{"compound": "P4_32_12 ZnP2(001) grown on Fm-3m Ar(100)", "method": "r2SCAN+rVV10 with HSE06 band edges", "valence band offset Ev(film) − Ev(substrate) [eV]": 5.62, "conduction band offset Ec(film) − Ec(substrate) [eV]": -2.66}